Calculated properties

We ran DFT (r2SCAN) on Zr3TiN4 (Pm-3m) and found that its density of states within about 0.2 eV of the Fermi energy is 0.392 states/eV per atom.

When B2 HfRu (Pm-3m) is calculated with revTPSS, the density of states within about 0.2 eV of the Fermi energy is 0.210 states/eV per atom and the avg. Fermi velocity v_F is 7.790 10⁵ m/s.